First-principles data

SrAuAl (space group P4/nmm)
functional: r²SCAN
total spin moment per formula unit: 0.00 μB

CaLaCu4 (space group Imm2)
functional: r²SCAN
total spin moment per formula unit: 0.00 μB

Li4RhH5 (space group I4/m)
functional: r²SCAN
total spin moment per formula unit: 0.00 μB

C8H22N8NiO10 (space group P-1)
functional: r2SCAN+rVV10
total spin moment per formula unit: 2.00 μB

Nd2O3 (space group P-3m1)
functional: PW91
remark: other calculations of this phase find no net moment
total spin moment per formula unit: 6.0 μB

Al3BC3 (space group P63/mmc)
functional: r²SCAN
total spin moment per formula unit: 0.00 μB

CsSc22C17 (space group P-1)
functional: r²SCAN
total spin moment per formula unit: 0.00 μB

Ca6NiCu5As6 (space group P-62m)
functional: HSE06
total spin moment per formula unit: 0.00 μB